Simulation summary

We ran r2SCAN shifted to the HSE06 gap on SrCu₂CdF₈ (I4̄) and found that its refractive index at 589 nm (E ⊥ c) is 1.54 and its refractive index for 589 nm light polarised parallel to the c-axis is 1.49.